Computed values

C2 Ti1 Zr1 (P4/nmm), (2+2) SL
functional: PBEsol
density: 5.930 g/cm³
mean distance to the nearest neighbour: 2.160 Å
lattice constant a: 3.194 Å
lattice constant c: 8.954 Å
mean distance from Zr to its 6 nearest neighbours: 2.281 Å
mean distance from Ti to its 6 nearest neighbours: 2.223 Å

aragonite (CaCO3)
functional: r2SCAN
density: 2.97 g/cm³
energy above competing phases: -223 meV/atom
cohesive energy: 6.08 eV/atom
expt.: density 2.94 g/cm³ (aragonite, specific gravity); CaCO3 (R-3c): cohesive energy 2850 kJ/mol (standard enthalpy of atomization)

Pu1 Zn2 (Fd-3m)
functional: r2SCAN
density: 11.04 g/cm³
energy above competing phases: 41 meV/atom
cohesive energy: 2.34 eV/atom
states at Fermi level: 0.71 per eV per atom
expt.: density 10.54 g/cm³ (Cu2Mg type, from X-ray cell)

half-Heusler LiMgBi
functional: r2SCAN+rVV10
density: 5.21 g/cm³
energy above competing phases: 179 meV/atom
cohesive energy: 2.34 eV/atom

Be2 Ca3 Rh2 Si4 (Immm)
functional: r2SCAN
density: 3.89 g/cm³
energy above competing phases: 55 meV/atom
cohesive energy: 4.60 eV/atom
states at Fermi level: 0.34 per eV per atom

avogadrite (KBF4)
functional: r2SCAN+rVV10
density: 2.69 g/cm³
energy above competing phases: -287 meV/atom
cohesive energy: 5.08 eV/atom
expt.: density 2.498 g/cm³ (orthorhombic, 293 K)

K4 O3 Rb2 (P-3m1)
functional: r2SCAN
density: 3.02 g/cm³
energy above competing phases: 3 meV/atom
cohesive energy: 2.62 eV/atom

CrB-type ScSi (Cmcm)
functional: r2SCAN
density: 3.35 g/cm³
cohesive energy: 5.22 eV/atom
states at Fermi level: 0.486 per eV per atom
expt.: density 3.36 g/cm³ (CrB type)

Cu1 O4 Pd1 Sr2 (P21/m)
functional: r2SCAN
density: 5.77 g/cm³
energy above competing phases: 54 meV/atom
cohesive energy: 4.73 eV/atom

C1 N1 Rb1 S1 (Ima2)
functional: r2SCAN+rVV10
density: 2.56 g/cm³
energy above competing phases: 40 meV/atom
cohesive energy: 4.63 eV/atom

Cs1 Hg4 P3 (P4/mmm)
functional: r2SCAN+rVV10
density: 8.25 g/cm³
energy above competing phases: 296 meV/atom
cohesive energy: 1.74 eV/atom
states at Fermi level: 0.20 per eV per atom

Al2 Os1 Rh1 (I4/mmm)
functional: r2SCAN
density: 10.82 g/cm³
cohesive energy: 6.02 eV/atom
states at Fermi level: 0.30 per eV per atom

CoNiSi (Pnma)
functional: r2SCAN
density: 7.68 g/cm³
energy above competing phases: 16 meV/atom
cohesive energy: 5.09 eV/atom
states at Fermi level: 0.43 per eV per atom

Rh2TlP2 (I4/mmm)
functional: r2SCAN+rVV10
density: 8.03 g/cm³
cohesive energy: 4.74 eV/atom
states at Fermi level: 0.307 per eV per atom

Cr1 O6 Ru1 Sr2 (P4/mmm)
functional: r2SCAN
density: 6.01 g/cm³
energy above competing phases: 48 meV/atom
cohesive energy: 5.42 eV/atom
states at Fermi level: 0.25 per eV per atom

Ga2 Os1 (I4/mmm)
functional: r2SCAN
density: 12.97 g/cm³
energy above competing phases: 88 meV/atom
cohesive energy: 4.77 eV/atom
states at Fermi level: 0.01 per eV per atom

Au3 Bi2 Ca1 Cs1 (P-3m1)
functional: r2SCAN+rVV10
density: 7.61 g/cm³
cohesive energy: 3.09 eV/atom

O11 Ta3 Th2 (P-62m), non-spin-polarized
functional: r2SCAN
density: 8.53 g/cm³
cohesive energy: 7.52 eV/atom
states at Fermi level: 0.495 per eV per atom

C1 Mn3 (I-42m)
functional: r2SCAN
density: 7.38 g/cm³
energy above competing phases: 194 meV/atom
cohesive energy: 4.21 eV/atom
states at Fermi level: 0.40 per eV per atom
expt.: C1 Mn3 (Pnma): density 7.53 g/cm³ (X-ray)

N2 S3 Sm4 (C2/m)
functional: r2SCAN
density: 5.86 g/cm³
energy above competing phases: -30 meV/atom

B2 Cu2 S5 Zn1 (P21)
functional: r2SCAN
density: 3.96 g/cm³
energy above competing phases: 56 meV/atom
cohesive energy: 4.14 eV/atom

Mn1 O3 Pb1 (P4mm)
functional: r2SCAN+U
density: 8.51 g/cm³
energy above competing phases: 139 meV/atom
states at Fermi level: 0.10 per eV per atom

Ge1 Mg1 Mn1 (P4/nmm)
functional: r2SCAN
density: 4.57 g/cm³
energy above competing phases: 59 meV/atom
cohesive energy: 3.18 eV/atom
states at Fermi level: 0.19 per eV per atom

Al3 Zr4 (P6/mmm)
functional: r2SCAN
density: 5.36 g/cm³
energy above competing phases: -48 meV/atom
cohesive energy: 5.30 eV/atom
states at Fermi level: 0.47 per eV per atom
expt.: density 5.3 g/cm³ (given as specific gravity)